Simulation summary

Compound; Space group; Functional; Result
CuAl4; I4/m; DFT-r2SCAN; worst-axis resistivity scaling figure of merit ρ0 × λ 7.70 ×10⁻¹⁶ Ω m²
Ta₁₁Nb₄B₂₀; Immm, orthorhombic; DFT-r2SCAN; worst-axis resistivity scaling figure of merit ρ0 × λ 14.3 ×10⁻¹⁶ Ω m²
YPdCuZn; R3m, rhombohedral; DFT-r2SCAN; worst-axis resistivity scaling figure of merit ρ0 × λ 18.8 ×10⁻¹⁶ Ω m²
Mg₅In₄; I4/mmm, tetragonal; DFT-r2SCAN; worst-axis resistivity scaling figure of merit ρ0 × λ 10.6 ×10⁻¹⁶ Ω m²
Zr₃Ti₂Al₄; C2/m, monoclinic; DFT-r2SCAN; worst-axis resistivity scaling figure of merit ρ0 × λ 57.8 ×10⁻¹⁶ Ω m²
La3RhSb; Pnma; r²SCAN+rVV10; worst-axis resistivity scaling figure of merit ρ0 × λ 51.2 ×10⁻¹⁶ Ω m²
LaNi₃Cu; Imma, orthorhombic; DFT-r2SCAN; "worst-axis resistivity scaling figure of merit ρ0 × λ 32.4 ×10⁻¹⁶ Ω m²; spin polarization of the current 14 %"
SrY₅Ag₆; Cmmm, orthorhombic; DFT-r2SCAN; worst-axis resistivity scaling figure of merit ρ0 × λ 16.5 ×10⁻¹⁶ Ω m²